Calculated properties

When Ga4P3As (Amm2) is calculated with DFT-PBEsol, the volume of the unit cell is 331.5 Å³, the number of formula units Z is 2 and the volume per atom is 20.72 Å³. We ran DFT-PBE on TaNb4N5 (R-3m) and found that its volume of the unit cell (hexagonal axes) is 324.2 Å³ and its number of formula units Z is 3. We ran MS0 on SnPd2Cu (Fm-3m) and found that its volume of the unit cell (16 atoms) is 240.5 Å³. We ran PET-MAD-S 1.6 (machine-learned potential) on boron trichloride (BCl3) (P63/m) and found that its volume of the unit cell (Z = 2) is 193.2 Å³.